{"compound": "Hf2Al2C3 (hafnium aluminum carbide)", "space_group": "C2/m", "method": "r2SCAN meta-GGA", "cell volume [Å³]": 176.0, "number of formula units Z": 2}
{"compound": "YZrFeGe2", "space_group": "C2/m", "method": "HSE06 hybrid DFT", "cell volume [Å³]": 360.6, "number of formula units Z": 4}
{"compound": "Ag-Cu-Au-Sn compound AgCuAu2Sn2", "space_group": "Cmme", "method": "DFT (PBEsol)", "cell volume [Å³]": 451.1, "number of atoms in the cell": 24, "volume per atom [Å³]": 18.80}
{"compound": "In2AlSe4 (indium aluminum selenide)", "space_group": "P-42c", "method": "r2SCAN meta-GGA", "cell volume [Å³]": 407.0, "number of atoms in the cell": 14, "volume per atom [Å³]": 29.07}